| Crystal | Symmetry | Theory | Density ρ [g/cm^3] | Cohesive energy E<sub>c</sub> [eV per atom] |
|---|---|---|---|---|
| CeTiSb | P4/nmm | r²SCAN+rVV10 | 6.82 | 4.77 |